Computed values

- AlGaPt₂Ti₂Li₂ (No. 115): DFT-r2SCAN field gradient Vzz (Li) -0.005 ×10²¹ V/m², field gradient's asymmetry (Li) 0.69, quadrupole coupling size (Li) 0.0049 MHz, highest NQR line (Li) 0.0027 MHz, field gradient Vzz (Ga) 0.32 ×10²¹ V/m², field gradient's asymmetry (Ga) 0.00
- AlGaSr (No. 187): DFT-r2SCAN absorption of a small sphere in water (400 to 700 nm) 16 μm²/μm³, absorption of a small sphere in water (700 to 1350 nm) 5.5 μm²/μm³